DFT results

EuMn2P2 [P-3m1] | LDA+U (remark: other calculations of this phase find no net moment) | total spin moment 10.14 μB per formula unit
CsAs [C2221] | r2SCAN meta-GGA | total magnetic moment 0.00 μB/formula unit
RhNi6Cr2 [Fmmm] | r2SCAN meta-GGA | net moment 3.19 μB/formula unit
Al3Pd4Mn [R-3m] | r2SCAN meta-GGA | total moment μ_tot 4.45 μB per formula unit
rutile-type cobalt difluoride | r2SCAN+U | magnetic moment 0.00 μB per formula unit
HgRb2Cs2O2 [P3m1] | r2SCAN meta-GGA | total spin moment 0.00 μB/formula unit
Mn2Th3Ge7 [Cmmm] | r2SCAN meta-GGA | net moment per formula unit 0.00 μB
Zn3NbZr4 [P4/mmm] | r2SCAN meta-GGA | magnetic moment 0.00 μB per formula unit
CrPdPt2 [P4/mmm] | r2SCAN-L (remark: other calculations of this phase find no net moment) | total magnetic moment per formula unit 2.77 μB
KS6 [C2] | r2SCAN+rVV10 | total magnetic moment per formula unit 0.00 μB
TaFeLaCaO6 [Pc] | r2SCAN+U | total spin moment 0.00 μB/formula unit
YLiS2 [P2_12_12_1] | r2SCAN meta-GGA | total magnetic moment per formula unit 0.00 Bohr magnetons
TiLiB4 [P6/mmm] | r2SCAN meta-GGA | total magnetic moment 0.00 μB per formula unit
SrGeO4H2 [Fdd2] | r2SCAN meta-GGA | magnetic moment per formula unit 0.00 μB
CoCdO2 [P-4m2] | DFT (PBEsol) | total spin moment 0.00 μB per formula unit
Mn2TaB4 [Immm] | r2SCAN meta-GGA | total magnetic moment 4.44 μB/formula unit